crystal	symmetry	functional	result
KCaI3	Cmcm	r2SCAN+rVV10	number of 3p electrons per potassium atom in filled states 6.0; potassium 3p band centre (filled states only, valence band top at zero) -12.75 eV; number of 5p electrons per iodine atom in filled states 5.7; iodine 5p band centre (filled states only, valence band top at zero) -1.19 eV
CaZrSb2	R3m	r2SCAN+rVV10	number of 4d electrons per zirconium atom in filled states 2.9; Zr 4d-band center vs. E_F (occupied states) -2.48 eV; number of 5s electrons per antimony atom in filled states 1.7; Sb 5s-band center vs. E_F (occupied states) -9.30 eV; number of 5p electrons per antimony atom in filled states 4.1; Sb 5p-band center vs. E_F (occupied states) -2.48 eV
C4H32N2O20P4Zn	P-1	r2SCAN+rVV10	number of 2p electrons per carbon atom in filled states 3.2; carbon 2p band centre (filled states only, valence band top at zero) -4.16 eV; number of 3p electrons per phosphorus atom in filled states 1.3; phosphorus 3p band centre (filled states only, valence band top at zero) -5.13 eV; number of 2p electrons per oxygen atom in filled states 5.0; oxygen 2p band centre (filled states only, valence band top at zero) -3.08 eV
La2PN	P2/c	r2SCAN meta-GGA	number of 5d electrons per lanthanum atom in filled states 1.8; lanthanum 5d band centre (filled states only, valence band top at zero) -2.32 eV; number of 4f electrons per lanthanum atom in filled states 0.2; lanthanum 4f band centre (filled states only, valence band top at zero) -1.46 eV; number of 3p electrons per phosphorus atom in filled states 3.9; phosphorus 3p band centre (filled states only, valence band top at zero) -1.41 eV
Sr6AmO8	Fm-3m	r2SCAN meta-GGA	number of 6d electrons per americium atom in filled states 1.5; americium 6d band centre (filled states only, valence band top at zero) -3.55 eV; number of 5f electrons per americium atom in filled states 5.9; americium 5f band centre (filled states only, valence band top at zero) -1.39 eV; number of 2p electrons per oxygen atom in filled states 5.2; oxygen 2p band centre (filled states only, valence band top at zero) -2.76 eV
IrPt2Sb6	P-31m	r2SCAN meta-GGA	number of 5p electrons per antimony atom in filled states 3.2; Sb 5p-band center vs. E_F (occupied states) -3.33 eV
BaBe2Ge2O7	Pmn21	r2SCAN meta-GGA	number of 2p electrons per oxygen atom in filled states 5.1; oxygen 2p band centre (filled states only, valence band top at zero) -2.07 eV
La6GeN4	Cmcm	r2SCAN meta-GGA	number of 4p electrons per germanium atom in filled states 2.9; Ge 4p-band center vs. E_F (occupied states) -1.55 eV; number of 2p electrons per nitrogen atom in filled states 4.0; N 2p-band center vs. E_F (occupied states) -2.70 eV
Cu2Au8In	C2/m	r2SCAN meta-GGA	number of 3d electrons per copper atom in filled states 9.8; Cu 3d-band center vs. E_F (occupied states) -2.36 eV; number of 5d electrons per gold atom in filled states 9.7; Au 5d-band center vs. E_F (occupied states) -4.58 eV; number of 5s electrons per indium atom in filled states 1.4; In 5s-band center vs. E_F (occupied states) -6.21 eV
Na10EuSn12	I-43m	r2SCAN meta-GGA	number of 5d electrons per europium atom in filled states 1.8; europium 5d band centre (filled states only, valence band top at zero) -3.09 eV; number of 4f electrons per europium atom in filled states 6.9; europium 4f band centre (filled states only, valence band top at zero) -0.03 eV; number of 5s electrons per tin atom in filled states 1.5; tin 5s band centre (filled states only, valence band top at zero) -6.76 eV
LaNiRhGaP	P4/nmm	r2SCAN meta-GGA	number of 4d electrons per rhodium atom in filled states 8.4; Rh 4d-band center vs. E_F (occupied states) -2.57 eV; number of 4s electrons per gallium atom in filled states 1.1; Ga 4s-band center vs. E_F (occupied states) -6.85 eV; number of 4p electrons per gallium atom in filled states 2.0; Ga 4p-band center vs. E_F (occupied states) -3.40 eV
Sm2Ru5Ga9	I4/mmm	r2SCAN meta-GGA	number of 5d electrons per samarium atom in filled states 2.4; Sm 5d-band center vs. E_F (occupied states) -3.04 eV; number of 4d electrons per ruthenium atom in filled states 7.4; Ru 4d-band center vs. E_F (occupied states) -2.48 eV; number of 4s electrons per gallium atom in filled states 1.0; Ga 4s-band center vs. E_F (occupied states) -7.31 eV